According to r²SCAN and r²SCAN+rVV10, Ba2ScInS5 in Cmc2_1 has a n_a of 2.409, a n_b of 2.333 and a n_c of 2.317. At the r²SCAN+rVV10 level, hexagonal LaBr3 in P6_3/m shows an average Bader volume of La of 20.7 Å3 and an average Bader volume of Br of 33.1 Å3. According to N12, PdNiCuSb in Pmmm has a volume of 14 Å³ per atom. According to DFT-HSE06, a Mg dopant on a Cu site in Cu2HfTe3 in C2/m (on the 4i (0.05, 0, 0.15) site) has a (0/+) CTL above the VBM of 0.49 eV and a (0/+) CTL below the CBM of 0.06 eV. According to LAK, RuO2 in Pa-3 has a modulus of elasticity in shear (isotropic) of 141 GPa, an aggregate Young's modulus of 358 GPa, an isotropic Poisson ratio ν of 0.269, an elastic stiffness c11 of 410 GPa, an elastic stiffness c12 of 182 GPa and an elastic stiffness c13 of 182 GPa. According to r²SCAN+rVV10, AcTeF in P63/mmc has a conduction-band effective mass of 0.32 mₑ. According to r²SCAN+D3(BJ), NbPt3S8 in P-3m1 (biaxial ε_∥ = +3.6%, (0001) plane) has a lattice parameter along the a axis of 3.633 Å, a lattice constant c of 20.31 Å, a mass density of 6.685 g/cm3, a mean distance to the closest neighbouring atom of 2.436 Å, a minimum first-shell distance around Pt of 2.403 Å and a longest Pt bond length in the first coordination shell of 2.408 Å. According to r²SCAN+U+rVV10, TiO(NO3)2 in P2_1/m has a mass density of 2.59 g/cm3. According to DFT-r2SCAN, Gd2O2Se in P6_3/mmc has a conduction-band effective mass of 0.89 mₑ. According to DFT-r2SCAN, Ag12InAl3 in P4/mmm has an Ag-4d N(E_F) per eV per Ag atom of 0.049, an In-5s N(E_F) per eV per In atom of 0.087, an In-5p N(E_F) per eV per In atom of 0.53 and an Al-3p N(E_F) per eV per Al atom of 0.56. According to DFT-r2SCAN, Ba2In7Si in P-4m2 has an average Bader volume of Ba of 29.9 Å3, an average Bader volume of In of 29.4 Å3 and an average Bader volume of Si of 28.4 Å3. At the DFT-r2SCAN level, Cs2GaAlSe4 in C2 shows a mass density of 4.04 g/cm3, an energy above the convex hull of competing phases of 8 meV per atom and an E_coh of 3.52 eV atom⁻¹. At the DFT-r2SCAN level, Zn2Ga5Al in Immm shows a second-order elastic constant C44 of 16.6 GPa, a second-order elastic constant C55 of 11.1 GPa and a second-order elastic constant C66 of 8.9 GPa. At the r²SCAN+U level, Na3Cr(BO3)(PO4) in P21/m shows a b-axis electron effective mass of 1.4 mₑ. At the DFT-r2SCAN level, In5GaBi in P4/mmm shows a width of the hyperbolic region of 0.00 eV and an average interband ε₂ between 800 and 2500 nm of 75. According to DFT-r2SCAN, CsK2InBr4 in I4/mmm (P = 2 GPa) has a hole eff. mass (directional harmonic avg.) of 0.403 mₑ.